Task: estimate the r²SCAN+rVV10 result for the (110) surface of vacancy-ordered double perovskite Cs2SnCl6 [Fm-3m] (ending in 2 Cl over Cs2SnCl2).
Answer: E − E_VBM of occupied surface states 0.18 eV and direction-averaged surface stress (tensile positive) 0.0 N/m

Task: estimate the DFT (r2SCAN) result for the (01-12) face of ilmenite cadmium metastannate [R-3, no. 148] (outermost layer O, subsurface O and Cd).
Answer: E − E_VBM of occupied surface states 0.39 eV and direction-averaged surface stress (tensile positive) 0.8 N/m

Task: estimate the DFT (r2SCAN) result for the (010) face of MgAlO(PO4) [P2_1/c, no. 14] (outermost layer O, subsurface O and AlO).
Answer: E − E_VBM of occupied surface states 0.73 eV, depth of empty surface states below the conduction band minimum 0.23 eV and direction-averaged surface stress (tensile positive) 0.4 N/m

Q: What does r²SCAN+U give for the (010) face of monoclinic Ba2CoSi2O7 (outermost layer 2 Ba, subsurface 2 O)?
A: The E − E_VBM of occupied surface states is 0.14 eV and the direction-averaged surface stress (tensile positive) is 0.0 N/m.

Task: estimate the DFT (r2SCAN) result for the (010) surface of Mg2GaVN4 [Pmn21] (ending in Mg2N2 over GaVN).
Answer: E − E_VBM of occupied surface states 0.20 eV and direction-averaged surface stress (tensile positive) -0.7 N/m

Q: What does DFT (r2SCAN) give for the (100) face of double perovskite barium magnesium tungstate [Fm-3m, no. 225] (outermost layer a half layer of Ba, subsurface O)?
A: The E − E_VBM of occupied surface states is 0.19 eV and the direction-averaged surface stress (tensile positive) is 2.5 N/m.

Q: What does DFT (r2SCAN) give for the (01-12) face of MgPdF6 [R-3, no. 148] (outermost layer F, subsurface 2 F)?
A: The E − E_VBM of occupied surface states is 0.26 eV and the direction-averaged surface stress (tensile positive) is 0.4 N/m.

Task: estimate the DFT (r2SCAN) result for the (103) face of Ba2Zn3As2O2 [I4/mmm, no. 139] (outermost layer a half layer of ZnO, subsurface BaZn).
Answer: E − E_VBM of occupied surface states 0.16 eV and direction-averaged surface stress (tensile positive) 1.1 N/m

Q: What does DFT (r2SCAN) give for the (100) face of Sr2GaNbO6 [I4/m, no. 87] (outermost layer 2 O, subsurface Sr2GaNbO2)?
A: The E − E_VBM of occupied surface states is 0.72 eV and the direction-averaged surface stress (tensile positive) is 0.2 N/m.

Q: What does r²SCAN+U give for the (001) face of potassium tetrafluoromanganate(II) (K2MnF4) [I4/mmm, no. 139] (outermost layer F, subsurface K)?
A: The E − E_VBM of occupied surface states is 0.15 eV and the direction-averaged surface stress (tensile positive) is 0.4 N/m.

Q: What does DFT (r2SCAN) give for the (01-12) surface of ZnPtF6 [R-3] (ending in half a plane of F over 2 F and ZnPt)?
A: The E − E_VBM of occupied surface states is 0.25 eV, the depth of empty surface states below the conduction band minimum is 0.19 eV and the direction-averaged surface stress (tensile positive) is 0.6 N/m.

Task: estimate the DFT (r2SCAN) result for the (100) face of alpha-zinc metaphosphate (outermost layer 2 O, subsurface P and O).
Answer: E − E_VBM of occupied surface states 2.07 eV and direction-averaged surface stress (tensile positive) -0.3 N/m

Q: What does r²SCAN+U give for the (041) face of Sr3Fe2O5 [Cmmm, no. 65] (outermost layer a half layer of O, subsurface SrO)?
A: The E − E_VBM of occupied surface states is 0.27 eV and the direction-averaged surface stress (tensile positive) is 0.8 N/m.

Q: What does r²SCAN+rVV10 give for the (100) surface of Hg3Te2Br2 [I213] (ending in half a plane of Br over half a plane of Hg, half a plane of Br and Hg)?
A: The E − E_VBM of occupied surface states is 0.59 eV and the direction-averaged surface stress (tensile positive) is -0.1 N/m.

Q: What does DFT (r2SCAN) give for the (001) face of SrGaH5 [Pnma, no. 62] (outermost layer H (out of GaH3), subsurface GaH2 (out of GaH3) and 2 H)?
A: The E − E_VBM of occupied surface states is 0.72 eV and the direction-averaged surface stress (tensile positive) is 0.6 N/m.

Task: estimate the DFT (r2SCAN) result for the (001) face of theta-aluminum oxide (outermost layer O, subsurface Al).
Answer: E − E_VBM of occupied surface states 1.53 eV, depth of empty surface states below the conduction band minimum 0.32 eV and direction-averaged surface stress (tensile positive) -1.0 N/m